crystal & space group & method & valley splitting at the valence band maximum (HSE06) [meV] & Rashba character of the spin texture around the conduction band minimum in HSE06 [%] & relative weight of the Rashba component in the HSE06 valence-band-edge spin texture [%] \\
\hline
dithionitronium hexafluoroarsenate ((NS$_2$)(AsF$_6$)) & C2/m, No. 12 & HSE06 with spin-orbit coupling & 0.000 & 0.00 & 0.00 \\